At the r²SCAN+rVV10 level, monoclinic C17H19NO2 [P21] shows a modulus of rigidity (G) of 5.8 GPa, a Young modulus of 15.0 GPa, a transverse contraction ratio of 0.29, a ρ of 1.38 g/cm3, a K of 11.9 GPa and a universal anisotropy index (5G_V/GR + KV/KR − 6) of 1.0.